{"compound": "Sr2BiIrO6(111) surface", "space_group": "P21/c", "system": "terminated by O over O", "method": "r2SCAN", "surface energy [J m-2]": 0.78}
{"compound": "ordered Hf0.4Zr0.6C(100) surface", "space_group": "C2/m", "system": "4.7 Å thick", "method": "HSE06", "remark": "doubtful: it includes the strain energy of another functional's geometry", "surface energy [J m-2]": 4.27}
{"compound": "Ba8Ni6N7", "space_group": "C2/c", "system": "(010) surface, ending in 2 Ba over 2 N", "method": "r2SCAN", "surface energy [J m-2]": 0.74}
{"compound": "CaCuAl(11-22) surface", "space_group": "P-6m2", "method": "r2SCAN", "remark": "perhaps lowered by a distortion", "surface energy [J m-2]": 0.77}
{"compound": "BaHfW2O6(100) surface", "space_group": "Amm2", "method": "r2SCAN", "surface energy [J m-2]": 0.98}
{"compound": "LiZnAlS3", "space_group": "P21", "system": "(100) surface", "method": "r2SCAN", "surface energy [J m-2]": 0.48}
{"compound": "Sc2Ag2Al(110) surface", "space_group": "Cmmm", "system": "8.4 Å thick", "method": "LDA", "remark": "doubtful: it includes the strain energy of another functional's geometry", "surface energy [J m-2]": 1.69}
{"compound": "LiGaCl4(010) surface", "space_group": "P21/c", "method": "r2SCAN", "surface energy [J m-2]": 0.05}
{"compound": "Ge4Re3Te3(111) surface", "space_group": "Im-3m", "method": "r2SCAN+rVV10", "surface energy [J m-2]": 1.31}
{"compound": "MoTe2(001) surface", "space_group": "Cmce", "system": "terminated by Te over Mo, pattern: 1 of 2 that end so", "method": "r2SCAN+rVV10", "surface energy [J m-2]": 0.17}
{"compound": "Pd2TeSe6(11-20) surface", "space_group": "P-31m", "system": "6.7 Å thick", "method": "r2SCAN", "surface energy [J m-2]": 0.17}
{"compound": "Rb2SnTe5(100) surface", "space_group": "I4/mcm", "system": "terminated by 2 Te over Rb2SnTe", "method": "r2SCAN+rVV10", "surface energy [J m-2]": 0.28}
{"compound": "MgNi3(0001) surface", "space_group": "P63/mmc", "system": "4.1 Å thick", "method": "EAM (force field)", "surface energy [J m-2]": 1.06}
{"compound": "Zr2Si(103) surface", "space_group": "I4/mcm", "method": "r2SCAN", "surface energy [J m-2]": 2.25}
{"compound": "MgGa2SiN4(102) surface", "space_group": "I-42m", "method": "PBEsol", "surface energy [J m-2]": 2.11}
{"compound": "Li3Ru2IrAl6(10-13) surface", "space_group": "P-3m1", "method": "r2SCAN", "surface energy [J m-2]": 1.50}
{"compound": "PdGeSeS2(100) surface", "space_group": "C2/m", "system": "terminated by S over S and Pd", "method": "r2SCAN+rVV10", "surface energy [J m-2]": 0.18}
{"compound": "In4GaNAs4(100) surface", "space_group": "I-4", "system": "18.2 Å thick", "method": "r2SCAN+D4", "surface energy [J m-2]": 1.06}
{"compound": "Ti2Mn3Al(0001) surface", "space_group": "P63/mmc", "method": "r2SCAN", "surface energy [J m-2]": 2.32}
{"compound": "Sn3Te2S(001) surface", "space_group": "Immm", "system": "terminated by half a layer of SnS over Sn", "method": "r2SCAN+rVV10", "surface energy [J m-2]": 0.38}
{"compound": "double perovskite Sr2YIrO6(11-1) surface", "space_group": "P21/c", "method": "r2SCAN", "surface energy [J m-2]": 1.24}
{"compound": "YGeS", "space_group": "P4/nmm", "system": "(101) surface, 10.3 Å film", "method": "PBEsol", "surface energy [J m-2]": 0.97}
{"compound": "Y4Ga2O(100) surface", "space_group": "I4/mmm", "system": "6.7 Å thick", "method": "r2SCAN+D3(BJ)", "surface energy [J m-2]": 1.33}
{"compound": "Ta5Pt(100) surface", "space_group": "C2/m", "system": "9.6 Å thick", "method": "MACE-MPA-0 (machine-learned potential)", "surface energy [J m-2]": 2.83}